Calculated properties

InOBr/WSSe vdW heterojunction
functional: r2SCAN+rVV10 with HSE06 band edges
remark: this method failed a lab check: barrier for holes
VBO (bottom layer relative to the top layer): 2.71 eV

Na4Cd2Si3O10 (C2/c), T = 600 K
functional: r2SCAN meta-GGA
median phonon mean free path for heat conduction: 9.0 nm
median speed of heat-carrying phonons: 2.5 km s⁻¹
median phonon lifetime (heat-carrying modes): 3.7 ps

Ti5Pt3O (P63/mcm)
functional: r2SCAN meta-GGA
reflectance dip wavelength: 520 nm
reflectivity at the dip wavelength: 48 %

Ag2V2O7 (C2/c)
functional: r2SCAN meta-GGA
dNN(V–O): 1.65 Å
dNN(Ag–O): 2.09 Å

TaV3Ir2Co4 (Cmmm)
functional: DFT (PBEsol)
remark: doubtful: the cells may differ in a second way, such as a distortion that only some of them made, so their differences needn't come from the stated change
energy relative to the ordered Amm2 structure: -24.71 meV/atom

LaPt2Sn (P63/mmc)
functional: r2SCAN meta-GGA
mean Bader basin volume V_Bader of La: 20.6 Å³
mean Bader basin volume V_Bader of Pt: 23.9 Å³
mean Bader basin volume V_Bader of Sn: 20.4 Å³

Pt(111)/VN(110) interface
functional: r2SCAN+rVV10
separation work: 3.51 J/m²
adhesion work (no more than twice the surface energy of the metal): 3.51 J/m²
θc: 48 deg
interlayer distance at the interface: 2.05 Å

InO2H (Pnnm)
functional: r2SCAN meta-GGA
mean Bader basin volume V_Bader of In: 11.7 Å³
mean Bader basin volume V_Bader of O: 13.1 Å³
mean Bader basin volume V_Bader of H: 1.1 Å³

AgCuAl2Te4 (I-42m)
functional: HISS
Debye temperature derived from elastic moduli: 224.6 K

chromium(III) oxychloride, sheet, εyy = +1%, other strain components zero, y in-plane and ⊥ shortest lattice vector
functional: DFT (PBEsol)
ionization potential: 5.6 eV

BaZrGe2O7 (C2), T = 300 K
functional: r2SCAN meta-GGA
κph ∥ a: 4.1 W/(m K)
b-direction phonon thermal conductivity kph: 2.7 W/(m K)
κL along c: 4.6 W/(m K)

Hg2GeTe4 (I-4)
functional: vdW-DF3-opt1
atomic volume: 32 Å³ per atom

In(001) [I4/mmm] on AsS2(100) [P21]
functional: r2SCAN+rVV10
minimum atom–atom distance between film and substrate: 2.59 Å
interface dipole potential step ΔV: -0.33 eV

GST-415 (Immm)
functional: r2SCAN+rVV10
Ge 4s PDOS at EF (states/eV/Ge atom): 0.014
Ge 4p PDOS at EF (states/eV/Ge atom): 0.50
Sb 5s PDOS at EF (states/eV/Sb atom): 0.011
Sb 5p PDOS at EF (states/eV/Sb atom): 1.22
Te 5s PDOS at EF (states/eV/Te atom): 0.046
Te 5p PDOS at EF (states/eV/Te atom): 0.087

amorphous Hf0.39Zr0.32Al0.29O1.855
functional: r2SCAN+rVV10
remark: a learned potential made the glass
mass density: 6.565 g/cm^3
tensile modulus: 136.523 GPa
average coordination number of the cations: 5.826
bond length averaged over all bonds: 2.040 Å
formation energy per atom (E_form): -3.566 eV atom⁻¹

YNiZn4 (R3m)
functional: SevenNet-l3i5 (machine-learned potential)
remark: doubtful: the cell is unstable against strain in DFT
bulk modulus B: 85 GPa

calcium arsenide (R-3c)
functional: r2SCAN meta-GGA
ρ: 2.89 g/cm^3
energy relative to the most stable decomposition products: 45 meV/atom
atomization energy per atom: 3.73 eV atom⁻¹
measured: Ca3As2 (phase not stated): density 3.031 g/cm³ (298 K)

CuZn(110)/YAlO3(001) interface
functional: r2SCAN+rVV10
remark: this method failed a lab check: a work of adhesion's change between two substrates
separation work: 1.27 J/m²
adhesion work (no more than twice the surface energy of the metal): 1.27 J/m²
θc: 102 deg

ordered Ba0.25Sr0.75TiO3 (I4mm), electrons
functional: HSE06+SOC
Seebeck coefficient at 600 K and a carrier concentration of 1e+18 cm⁻³: -616 μV K⁻¹
Seebeck coefficient at 600 K and a carrier concentration of 1e+19 cm⁻³: -419 μV K⁻¹
Seebeck coefficient at 600 K and a carrier concentration of 1e+20 cm⁻³: -233 μV K⁻¹
Seebeck coefficient at 600 K and a carrier concentration of 1e+21 cm⁻³: -110 μV K⁻¹

NaSc(SeO3)2 (Pnma)
functional: PBE+D3
heat of formation: -1.8 eV atom⁻¹

Al(111)/YF3(001) interface
functional: r2SCAN+rVV10
remark: this method failed a lab check: a work of adhesion's change between two substrates
separation work: 0.570 J/m²
adhesion work (no more than twice the surface energy of the metal): 0.570 J/m²
θc: 117 deg

RbC4N5 (P21/c), O_N center, 4e site (0.43, 0.22, 0.77)
functional: r2SCAN with HSE06 band edges
no-phonon line energy for electron trapping by the defect in charge state +1: 2.53 eV
Franck–Condon shift for electron capture at charge +1: 0.62 eV
average phonon energy for electron capture in charge state +1: 147 meV
classical activation energy for non-radiative electron capture by a centre of charge +1: 1.48 eV
emission peak energy for radiative electron capture in charge state +1: 1.92 eV

IrNi3Co6Al2 (P3m1)
functional: PBEsol+SOC
total magnetic moment per atom: 0.8 Bohr magnetons per atom

strontium tellurate (P2/c)
functional: r2SCAN shifted to the HSE06 gap
direct absorption onset at α = 1 μm⁻¹: 4.30 eV
calculated E_onset − Eg: 0.56 eV
direct absorption onset at α = 10 μm⁻¹: 4.80 eV
direct optical absorption coefficient α at λ = 589 nm: 0.00 per μm
ideal solar conversion efficiency of a 0.5 micron thick PV cell without phonon-assisted absorption: 0.0 %

Ni5Pt (Amm2)
functional: r2SCAN meta-GGA
distance between nearest nickel atoms: 2.39 Å
dNN(Ni–Pt): 2.55 Å

La2NiGeO6 (P21/c)
functional: r2SCAN+U
electron effective mass: 2.30 m_e

Y2BeO4 (Pnma)
functional: r2SCAN meta-GGA
ε∞: 3.52
ionic dielectric constant ε_ion: 9.51
n: 1.88
optical anisotropy Δn: 0.032
below-bandgap Fresnel reflectance: 0.093
αel: 9.90 Å³ per formula unit

P63/mmc Nb2AlC(0001) on R-3c AlF3(0001)
functional: r2SCAN+rVV10
remark: this method failed a lab check: work of separation
ideal work of separation (W_sep): 1.92 J/m²

orthorhombic tin selenide (Pnma)
functional: DFT (PBE)
static dielectric constant κ: 36
measured: static permittivity 45 (orthorhombic, distorted NaCl)

Cd2OSe (I-42d), interstitial O, in the growth that favours it most
functional: r2SCAN with HSE06 band edges
formation energy at the VBM for charge state +2: 0.91 eV
formation energy at the VBM for charge state +1: 0.99 eV
formation energy at the VBM for charge state 0: 1.28 eV

Pb2SnS2Te (P-3m1), -1.2% strain applied along the [0001] axis
functional: HSE06 hybrid DFT
calculated Eg (direct): 0.552 eV
strain-induced change in total energy: 0.660 meV/atom
applied uniaxial stress (σ > 0 for tension): -0.601 GPa

NaLiPbSe2 (C2/m)
functional: r2SCAN+rVV10
heat of formation: -1.0 eV atom⁻¹